Simulation summary

tetragonal Mn$_{4}$Ni$_{15}$In in #123 by r²SCAN => mean Mn Bader volume 10.1 Å³, mean Ni Bader volume 11.7 Å³, mean In Bader volume 13.8 Å³
orthorhombic MnFe$_{3}$O$_{5}$ in #63 by r²SCAN+U => compression modulus 183 GPa
Hg3As2Br2 in P-1 by HSE06 => theoretical smallest direct band-gap energy E$_{g}$,dir 1.87 eV, theoretical fundamental gap including spin–orbit effects 1.46 eV, theoretical minimum direct band gap with spin-orbit coupling 1.89 eV
tetragonal ordered BaMg$_{0.5}$Zn$_{0.5}$ in #123 by r²SCAN => perceptual lightness L* 82, a* coordinate in CIELAB color space -10, CIE b* 5, colour coordinate C* (CIELAB) 11
ScNiGa$_{2}$/CdZnTe$_{2}$(110) by r²SCAN with HSE06 band edges (remark: this method failed its lab check) => Schottky barrier to the conduction band 0.35 eV, Schottky barrier to the valence band 1.13 eV
trigonal Rb$_{3}$KHg$_{2}$F$_{9}$ in #164 by HSE06 => theoretical band gap 0.0 eV
rhombohedral Li$_{2}$InIO$_{6}$ in #146 by r²SCAN => E above hull 0.0 meV atom⁻¹, cohesive energy 3.74 eV atom⁻¹, D$_{calc}$ 5.50 g/cc, DFT+SOC formation energy -1.343 eV atom⁻¹
monoclinic K$_{2}$LiVO$_{4}$ in #12 by r²SCAN => m*$_{DOS}$ (electrons) 12 m0, electron effective density of states (Nc) at room temperature 1.1e+21 per cm³, E$_{CB2}$ − E$_{CB1}$ 0.00 eV, effective hole mass 12 m0, density of states effective mass of holes 10 m0, valence-band effective DOS at room temperature 8.2e+20 per cm³
cubic TaMn$_{4}$Ru in #216 by r²SCAN (remark: without LO-TO splitting) => highest optical phonon frequency at Γ 281 cm-1
ZrIBr2 in Ama2 by HSE06 => magnitude of the largest Zr magnetic moment within atomic spheres 0.24 μ_B
CsScP2Se4S3 in C2 by r²SCAN+rVV10 => electron effective mass m* along a direction tilted 4° from the reciprocal axis a* 0.36 m0, m$_{e}$* along b 0.66 m0, conduction-band effective mass at 4° from the c axis 3.6 m0
Be2SeS in P-4m2, temperature: 300 by HSE06 => lattice contribution to the thermal conductivity at room temperature, maximum over all directions (Boltzmann transport, HSE06) 92.47 W m⁻¹ K⁻¹, average isotopically pure lattice thermal conductivity at room temperature (BTE, HSE06) 112.25 W m⁻¹ K⁻¹, fraction of the scattering of heat-carrying phonons arising from four-phonon (4ph) processes in an HSE06 Boltzmann transport calculation at room temperature 4.5 %, phonon mean free path at 50% cumulative lattice thermal conductivity at room temperature (BTE, HSE06) 222.6 nm, lattice thermal conductivity along the a axis at room temperature from the Boltzmann transport equation with HSE06 92.47 W m⁻¹ K⁻¹, lattice thermal conductivity along the b axis at room temperature from the Boltzmann transport equation with HSE06 92.47 W m⁻¹ K⁻¹
monoclinic Ti$_{10}$NiSnSb$_{4}$ in #5, neutral Ti on the Sb site, 32 atoms/cell by HSEsol => electronic density of states near the Fermi level (within about 0.4 eV) 0.653 states/eV per atom
olivine-type BeAl$_{2}$O$_{4}$ by r²SCAN => RMS atomic displacement (O, a axis, 298 K) 0.057 angstrom, rms displacement u$_{rms}$ of O along [010] at T = 298 K 0.057 angstrom, u$_{rms}$,∥c(O, 298 K) 0.056 angstrom
trigonal Ga$_{4}$B$_{2}$As$_{3}$Sb$_{3}$ in #156, +0.5% isotropic strain within the (0001) plane by r²SCAN (remark: without LO-TO splitting) => highest optical phonon frequency at Γ 631 cm-1
orthorhombic CaZrO$_{3}$ in #62 by HSEsol => isotropic shear modulus 98.2 GPa, aggregate Young's modulus 247 GPa, polycrystalline Poisson's ratio ν 0.260, elastic modulus C$_{11}$ 327 GPa, elastic modulus C$_{12}$ 95.2 GPa, elastic modulus C$_{13}$ 125 GPa [expt.: Young's modulus 180 GPa (ceramic)]